RPBE against the same mixture run on titanium tantalum silicide Ti2Ta3Si3 (P63/mcm), compare: mixture finished: energy in RPBE above the mixture of its competing phases = 43 meV per atom
RPBE against the same mixture run on intermetallic WFe4Al3 (Im-3m), compare: mixture finished: energy in RPBE above the mixture of its competing phases = -41 meV per atom
RPBE against the same mixture run on NaLiBe2N2 (Aea2), compare: mixture finished: energy in RPBE above the mixture of its competing phases = 5 meV per atom
RPBE against the same mixture run on intermetallic WAl12 (Im-3), compare: mixture finished: energy in RPBE above the mixture of its competing phases = -3 meV per atom
RPBE against the same mixture run on barium palladium oxide Ba3PdO (Pnma), compare: mixture finished: energy in RPBE above the mixture of its competing phases = 84 meV per atom
RPBE against the same mixture run on La2CBr2 (P-3m1), compare: mixture finished: energy in RPBE above the mixture of its competing phases = 116 meV per atom
RPBE against the same mixture run on Heusler LuCu2In (Fm-3m), compare: mixture finished: energy in RPBE above the mixture of its competing phases = 33 meV per atom
RPBE against the same mixture run on intermetallic LiPtAl2 (Fm-3m), compare: mixture finished: energy in RPBE above the mixture of its competing phases = -15 meV per atom